DFT results

Calculations on brookite TiO2 (space group Pbca) with PBE yield a cell volume (24 atoms) of 264.1 Å³. With r2SCAN, we obtain for Ni3Mo2Si Laves phase a cell volume V of 144.4 Å³ and a number of atoms in the cell of 12. With r2SCAN, we obtain for NbTiMgN3 (space group P63mc) a volume of the conventional unit cell (12 atoms) of 120.1 Å³. Calculations on Fe2ZrHf5 (space group Cm) with r2SCAN yield a unit cell volume of 307.2 Å³ and a number of formula units Z of 2. With PBE, we obtain for Fe2NaKO4 (space group C2221) a cell volume V (32 atoms) of 491.2 Å³ and a volume per atom of 15.35 Å³. With r2SCAN, we obtain for AlGa2As2Sb (space group P3m1) a unit cell volume of 299.0 Å³, a number of atoms in the cell of 12 and a volume per atom of 24.91 Å³. With PBEsol, we obtain for PtIrNiNb (space group Pmmm) a unit cell volume (Z = 1) of 56.31 Å³ and a volume per atom of 14.08 Å³. With GAM, we obtain for In3Zr5HfN3 (space group Cm) a unit cell volume (Z = 2) of 424.7 Å³ and a volume per atom of 17.69 Å³. With r2SCAN, we obtain for δ-TaN a cell volume V of 85.41 Å³, a number of formula units Z of 4 and a volume per atom of 10.68 Å³. With SevenNet-0 (machine-learned potential), we obtain for CdZnSe2 (space group R3m) a cell volume (hexagonal axes) of 320.1 Å³ and a number of atoms in the cell of 12. With PBEsol, we obtain for HfIn2MgO6 (space group R-3) a volume of the unit cell (hexagonal axes, Z = 3) of 370.8 Å³. Calculations on ZnRh2Ta (space group Fm-3m) with PET-OMAD-S (machine-learned potential) yield a unit cell volume of 229.8 Å³ and a number of formula units Z of 4. With r2SCAN, we obtain for Ir4LaCsSi4 (space group P4/mmm) a unit cell volume (10 atoms) of 210.9 Å³. Calculations on Pd2PtAg (space group R-3m) with r2SCAN yield a unit cell volume (hexagonal axes) of 185.9 Å³, a number of atoms in the cell of 12 and a volume per atom of 15.49 Å³. Calculations on IrRu2V (space group Cmcm) with r2SCAN yield a unit cell volume (16 atoms) of 217.1 Å³ and a volume per atom of 13.57 Å³. With r²SCAN+rVV10, we obtain for SnZn2SiN4 (space group Pmn21) a conventional cell volume (16 atoms) of 186.4 Å³ and a volume per atom of 11.65 Å³. Calculations on Ta5Bi3K8O24 (space group R3m) with HSE06 yield a unit cell volume (hexagonal axes) of 1586 Å³, a number of atoms in the cell of 120 and a volume per atom of 13.22 Å³. With r²SCAN+rVV10, we obtain for Sc3BO6 (space group Cmc21) a volume of the unit cell of 400.0 Å³ and a number of atoms in the cell of 40. With PBEsol, we obtain for CdCu2Sr2O2S2 (space group I4/mmm) a unit cell volume of 298.8 Å³ and a number of formula units Z of 2. With r2SCAN, we obtain for Ga3Er5 (space group P63/mcm) a unit-cell volume (Z = 2) of 402.4 Å³. With r2SCAN, we obtain for AlLaSi (space group P-6m2) a volume of the conventional unit cell of 69.35 Å³ and a number of formula units Z of 1. With r2SCAN, we obtain for NiSi2 (space group Fm-3m) a volume of the conventional unit cell (Z = 4) of 156.1 Å³. Calculations on B2 AgCd with r²SCAN+rVV10 yield a volume of the unit cell (2 atoms) of 36.63 Å³. With LDA, we obtain for Mg3BN3 (space group P4/mmm) a conventional cell volume (Z = 1) of 72.29 Å³. Calculations on NaCs3Te (space group Pm-3m) with r2SCAN yield a cell volume (5 atoms) of 413.9 Å³ and a volume per atom of 82.78 Å³. Calculations on Co2MoTa3 (space group Fmm2) with EAM (force field) yield a unit cell volume of 365.5 Å³ and a number of atoms in the cell of 24. Calculations on Ti2TaAl5 (space group Pmmm) with r2SCAN yield a volume of the unit cell (8 atoms) of 127.2 Å³. With r2SCAN, we obtain for ScAg2In4 (space group P4/mmm) a cell volume (7 atoms) of 154.6 Å³ and a volume per atom of 22.08 Å³. Calculations on Hf2MgO5 (space group C2/m) with HSE06 yield a cell volume (Z = 2) of 197.8 Å³. Calculations on W2RuCu (space group Cmmm) with PET-OMAD-S (machine-learned potential) yield a volume of the unit cell of 112.6 Å³ and a number of formula units Z of 2. Calculations on TiZrBa2O6 (space group P4mm) with rigid-ion Morse (force field) (remark: doubtful) yield a cell volume V of 137.7 Å³ and a number of formula units Z of 1. With MACE-MPA-0 (machine-learned potential), we obtain for Zr2SrPbO6 (space group Amm2) a cell volume (Z = 2) of 301.3 Å³ and a volume per atom of 15.06 Å³.